Computed values

r2SCAN+rVV10 run on monoclinic LiPb2SbTe4 (space group P2/m) finished: EFG asymmetry parameter η at the Li site = 0.17, electric field gradient Vzz at Sb = -5.06 ×10²¹ V/m², EFG asymmetry parameter η at the Sb site = 0.18
r²SCAN run on HfZrCN (space group R3m) finished: EFG asymmetry parameter η at the C site = 0.00, electric field gradient Vzz at N = -0.45 ×10²¹ V/m², EFG asymmetry parameter η at the N site = 0.00, absolute value of the nuclear quadrupole coupling constant of nitrogen = 0.220 MHz, highest zero-field quadrupole resonance frequency of the N nuclei = 0.165 MHz